Calculated properties

Crystal & Symmetry & System & Method & Remark & Result & experiment \\
\hline
Ca$_{4}$Gd$_{4}$NbO$_{28}$Ta$_{3}$Ti$_{4}$ & P2/m, no. 10 & - & r²SCAN with the gap of HSE06, with independent particles & - & 193 nm k value of the film 1.09; thin-film refractive index (n) at λ = 193 nm 2.15 & - \\
SrS2 & I4/mcm & - & DFT-HSE06 & - & computed direct band gap 3.04 eV & - \\
Al$_{4}$As$_{3}$GaN$_{2}$ & I$\bar{4}$m2, no. 119 & - & DFT-r2SCAN & without LO-TO splitting & ω$_{max}$(Γ) 567 cm-1 & - \\
monoclinic HfO2 & P21/c & Ce on Hf's site & r²SCAN with HSE06 band edges & further charges may be stable & zero-phonon line (ZPL) for hole capture at q = -1 3.72 eV; Franck–Condon shift for hole capture at charge -1 0.89 eV; mean phonon energy ħω for hole capture at q = -1 76 meV; lower bound on the electron–phonon coupling strength (Huang–Rhys S) for hole capture at defect charge -1 11.6; photoluminescence peak energy for radiative recombination of a valence-band hole with the defect in charge state -1 2.83 eV & - \\
Ag$_{2}$ZrIn intermetallic & Fm$\bar{3}$m, no. 225 & - & DFT-r2SCAN & - & formation energy -0.2 eV/atom & - \\
graphite (C) & P6$_{3}$/mmc, no. 194 & - & DFT-r2SCAN & - & computed bandgap 0.0 eV & band gap 0.0 eV (graphite, 0 K) \\
AgScS2 & Pnma & - & r²SCANh & - & formation energy -1.5 eV/atom & - \\
ScNiSi (scandium nickel silicide) & Pnma, no. 62 & - & DFT-r2SCAN & - & average self-force constant of Sc 130 N/m; average self-force constant of Ni 118 N/m; average self-force constant of Si 163 N/m & - \\
Sr7CaPd2O12 & R32 & at 300 K & DFT-r2SCAN & - & median phonon mean free path for heat conduction 31 nm; median heat-carrier speed 3.0 km s⁻¹; median phonon lifetime (heat-carrying modes) 7.9 ps & - \\
C$_{8}$H$_{4}$BrN$_{2}$OTl & P2$_{1}$/c, no. 14 & - & r²SCAN+rVV10 shifted to the HSE06 gap & - & long-wavelength refractive index 1.98; electronic part of the relative permittivity (ε$_{el}$) 3.92; 589 nm refractive index 2.09; long-wavelength Δn 0.425; birefringence at 589 nm 0.566; Abbe number V$_{d}$ 10 & - \\
BaPtGe2Si & I4mm & - & DFT-r2SCAN & - & real part of the dielectric constant at a wavelength of 633 nm 0.79; imaginary part of the relative permittivity at 633 nm 15 & - \\
HfSSe on Mo0.75W0.25Te2 & - & - & r²SCAN+rVV10 with HSE06 band edges & this method failed a lab check: barrier for holes & hole barrier from Mo$_{0.75}$W$_{0.25}$Te$_{2}$ into HfSSe 1.11 eV & - \\
Hg2SnSiP4 & I-4 & - & DFT-r2SCAN & - & E(VB) − E(VB−1) 0.05 eV & - \\
LiZnTiF7 & R3 & - & DFT-r2SCAN & - & B$_{0}$ 8 GPa & - \\
TaRuSb (tantalum ruthenium antimonide) & F$\bar{4}$3m, no. 216 & electron transport & HSE06 with spin–orbit coupling & - & maximum S²σ/τ at 300 K for abs(S) ≥ 100 μV/K 7.2 ×10¹⁰ W/(m K² s); maximum S²σ/τ at 600 K for abs(S) ≥ 100 μV/K 23 ×10¹⁰ W/(m K² s) & - \\
N$_{2}$STh$_{2}$ & P$\bar{3}$m1, no. 164 & T = 300 K & DFT-r2SCAN & - & phonon frequency below which 50% of the heat is carried 64 cm-1; phonon frequency below which 90% of the heat is carried 133 cm-1 & - \\